Computed values

With r2SCAN, we obtain for MgZnSi in Pnma, no. 62 a states at the Fermi level of 0.22 per eV per atom.
With r2SCAN, we obtain for CsZn4SbO7 in P6_3mc, no. 186 a field gradient Vzz (Cs) of -0.107 ×10²¹ V/m², a field gradient's asymmetry (Cs) of 0.00, a quadrupole coupling size (Cs) of 0.0089 MHz, a highest NQR line (Cs) of 0.0019 MHz, a field gradient Vzz (Sb) of 0.58 ×10²¹ V/m² and a field gradient's asymmetry (Sb) of 0.00.
With r²SCAN+U+rVV10, we obtain for KLiMnI4 in I-4 a mean Bader charge (K) of 0.84 e, a mean Bader charge (Li) of 0.89 e, a mean Bader charge (Mn) of 1.18 e and a mean Bader charge (I) of -0.73 e.
Calculations on TaI2Cl2 in Immm with r²SCAN+rVV10 yield a lattice thermal conductivity along a at 300 K by the Boltzmann equation in r2SCAN of 5.39 W/(m K), a lattice thermal conductivity along b at 300 K by the Boltzmann equation in r2SCAN of 0.86 W/(m K), a lattice thermal conductivity along c at 300 K by the Boltzmann equation in r2SCAN of 0.84 W/(m K), a free path beyond which half of the heat is carried at 300 K by the Boltzmann equation in r2SCAN of 24.8 nm, a mean lattice thermal conductivity with one isotope of each element at 300 K by the Boltzmann equation in r2SCAN of 2.40 W/(m K) and a share of the heat-carrying phonons' scattering that is by four-phonon collisions at 300 K by the Boltzmann equation in r2SCAN of 15.3 %.
Calculations on Na3Sc3UTe8 in R-3m, no. 166 with r²SCAN+rVV10 yield an electron density of states mass of 2.6 m_e, an effective density of conduction states at 300 K of 1e+20 per cm³, a distance to the next conduction band of its spin of 0.24 eV, a hole mass of 0.81 m_e, a hole density of states mass of 1.5 m_e and an effective density of valence states at 300 K of 4.5e+19 per cm³.
With r2SCAN, we obtain for LuPdCuCd in F-43m a nearest neighbours (Cu–Cd) of 2.85 Å, a nearest neighbours (Lu–Pd) of 2.85 Å and a nearest neighbours (Pd–Cd) of 2.85 Å.
Calculations on TaZn2Tl in P4/mmm, no. 123 with PBEsol yield a reflectance at 589 nm of 53.66 %, a refractive index at 589 nm of 3.874, an extinction coefficient at 589 nm of 3.112, a refractive index at 193 nm of 1.146 and an extinction coefficient at 193 nm of 3.122.
With r2SCAN, we obtain for Ba3Eu2Si2N6 in C2/c a calculated band gap of 0.10 eV.
With r2SCAN, we obtain for ZnIr2S4 in Fd-3m, no. 227 a vibrational free energy (50 K) of 47 meV/atom, a vibrational free energy (100 K) of 44 meV/atom, a vibrational free energy (200 K) of 32 meV/atom, a vibrational free energy (298 K) of 11 meV/atom, a vibrational free energy (600 K) of -95 meV/atom and a vibrational free energy (1000 K) of -294 meV/atom.
Calculations on CdGa2GeN4 in I-42m with PBEsol yield a hole mass (harmonic mean over directions) of 0.353 m_e, a shear modulus (Hill average) of 87.35 GPa, a Young's modulus (Hill average) of 224.4 GPa, an elastic constant C11 of 251.6 GPa, an elastic constant C12 of 135.6 GPa and an elastic constant C13 of 141.3 GPa.
Calculations on K2B4O7 in P-1 with PBE0, of the electrons alone, at long wavelengths yield a birefringence of 0.031 and a refractive index of 1.520.
With HSE06, we obtain for In2AuCoSb2(11-20) in R-3m, no. 166 (8.9 Å slab) (remark: doubtful: it includes the strain energy of another functional's geometry) a surface energy of 0.72 J/m².
Calculations on Li6Sr2Mg in P-3m1, no. 164 with r2SCAN yield a bulk modulus of 15 GPa.
With PET-MAD-S 1.6 (machine-learned potential), we obtain for CaRh4P3 in P4/mmm a shear modulus (Hill average) of 85.00 GPa, a Young's modulus (Hill average) of 213.6 GPa, an elastic constant C11 of 269.8 GPa, an elastic constant C12 of 128.0 GPa, an elastic constant C13 of 76.98 GPa and an elastic constant C33 of 228.8 GPa.
With r2SCAN, we obtain for KLi2SrH5 in P4/mmm, no. 123 an electron density of states mass of 1.7 m_e, an effective density of conduction states at 300 K of 5.7e+19 per cm³, a distance to the next conduction band of 2.02 eV, a hole mass of 0.55 m_e, a hole density of states mass of 0.74 m_e and an effective density of valence states at 300 K of 1.6e+19 per cm³.
Calculations on Ba2AgN in R3m, no. 160 with TPSS (remark: doubtful: it includes the strain energy of another functional's geometry) yield a formation energy of -0.32 eV per atom.
With r²SCAN shifted to the HSE06 gap, we obtain for copper diselenite (CuSe2O5) in P2_1/c, no. 14 an onset of direct absorption at 1 per μm of 3.95 eV, a calculated onset above band gap of 0.02 eV, an onset of direct absorption at 10 per μm of 4.05 eV, a direct absorption at 589 nm of 0.00 per μm and an efficiency of an ideal solar cell 0.5 μm thick by direct absorption of 0.0 %.
Calculations on Au2GeSe3 in Cmc21 (+1.5% biaxial strain in the (100) plane) with mTASK yield a mean electron effective mass of 0.46 electron masses.
With r²SCAN with HSE06 band edges, we obtain for a TiP/β-Ga2O3(001) stack (remark: this method failed its lab check) an electron barrier of 0.00 eV and a hole barrier of 4.19 eV.
Calculations on Rb2PbNiF6 in Fm-3m, no. 225 with r²SCAN+U yield a nearest neighbours (Ni–F) of 2.01 Å, a nearest neighbours (Pb–F) of 2.40 Å and a nearest neighbours (Rb–F) of 3.13 Å.
Calculations on Cd2Sn2Sb3P(001) in C2, no. 5 (outermost layer a half layer of Cd, subsurface Sb) with r²SCAN+rVV10 yield a mean surface energy of 0.67 J/m² and a mean tensile surface stress averaged over directions of 0.8 N/m.
With r²SCAN + SOC, we obtain for C4H9N7 in P2_1/m, no. 11 a valence spin splitting of 0.00 meV, a valence spin splitting coefficient α of 0.00 eV Å, a conduction spin splitting of 0.00 meV and a conduction spin splitting coefficient α of 0.00 eV Å.
Calculations on LaCo2Ga2 in I4/mmm with r²SCAN+rVV10 yield a volume of 17.0 Å³ per atom.
With r2SCAN, we obtain for GdTcSi in P4/nmm, no. 129 a mean Bader charge (Gd) of 1.39 e, a mean Bader charge (Tc) of -0.77 e and a mean Bader charge (Si) of -0.62 e.